- calcium tantalum nitride Ca₅TaN₅ (Pbcm): DFT-r2SCAN gravimetric heat capacity at constant volume (298 K) 0.494 J g⁻¹ K⁻¹
- Ni₂Sb₂Te₅ (C2/m): r²SCAN+rVV10 mean atomic volume 25.5 A^3/atom
- La-Ag-Zn compound La₂Ag₅Zn₅ (Pmmm): DFT-r2SCAN unscreened Drude ħω_p 4.41 eV, lowest principal unscreened plasma frequency 3.42 eV, energy of the lowest plasmon mode 10.49 eV, −Re(ε)/Im(ε) at a wavelength of 633 nm 0.78, solar absorptance of an opaque sample 31 %, luminous transmittance of a 10 nm thick film 33 %
- niobium aluminum carbide Nb₃AlC₂ (P6₃/mmc): PBEsol+DMFT maximum dynamically screened moment of a d shell in the paramagnetic state 0.055 μ_B, max. d-shell μ_inst 1.695 μ_B, QP mass enhancement 1.067
- lanthanum bismuth aluminum oxide LaBiAl₂O₆ (Cmc2₁): DD-RSH-CAM with spin-orbit coupling theoretical bandgap energy 5.39 eV
- Cr₂Te₂BrCl (Pmm2), at a temperature of 600 K: r²SCAN+rVV10 median MFP of heat-carrying phonons 19 nm, κ-weighted median phonon speed 1.9 km s⁻¹, median τ of heat-carrying phonons 8.6 ps
- wurtzite CdO (P6₃mc), +3% (101̄0) biaxial strain: DFT-PBEsol frequency of the lowest Γ-point optical mode (negative values denote imaginary frequencies) 50.73 cm⁻¹
- ordered Sn₀.₃Si₀.₇ (I4̄m2), -1.5% strain applied along the [110] axis: DFT-r2SCAN (remark: doubtful: the average over energy may be far from the value at the Fermi level itself, and can even change the other way) electronic DOS in a window of about ±0.2 eV centered on the Fermi energy 0.114 states/eV per atom
- calcium iridium zinc arsenide Ca₂Ir₄ZnAs₃ (P4̄m2): DFT-r2SCAN perceptual lightness L* 78, redness (a*) 0.00, colour coordinate b* 7, metric chroma C*_ab 7
- Hf5Ga3 on Si(001): r²SCAN with HSE06 band edges (remark: this method failed its lab check) Schottky barrier to the conduction band 0.43 eV, Schottky barrier to the valence band 0.68 eV
- NiZn₂AsO₆ (C2/c): r²SCAN+U energy above hull (E_hull) 18 meV per atom, ρ 5.83 g cm⁻³
- palladium fluoride PdF₄, Pt substituting for Pd (Pt_Pd) in a sheet, 1-in-4 replacement: DFT-HSE06 theoretical occupied-unoccupied gap 0.843 eV
- CsTlCuCl4 (P21/m): r²SCAN+U+rVV10 largest spin magnetic moment in an atom-centered sphere 0.59 μ_B
- calcium cadmium bromide Ca₂CdBr₆ (C2/m): r²SCAN+rVV10 nearest-neighbour Cd–Br distance 2.79 angstrom, nearest-neighbour Ca–Br distance 2.88 angstrom
- GaPBr (R3̄m): r²SCAN+rVV10 V_zz at the Ga nucleus -2.35 ×10²¹ V/m², η_Q(Ga) 0.00, magnitude of e²qQ/h at the Ga site 9.72 MHz, max. NQR freq. (Ga) 4.86 MHz, V_zz at the P nucleus 6.98 ×10²¹ V/m², η_Q(P) 0.00
- Ba3B2Sn3O12 (P-62m): SevenNet-0 (machine-learned potential) stiffness matrix element C44 33.39 GPa, Poisson's ratio ν_H in the Hill approximation 0.336, isotropic aggregate V_P 5.687 km s⁻¹, shear sound speed (polycrystalline) 2.823 km s⁻¹, Debye temperature derived from elastic moduli 387.5 K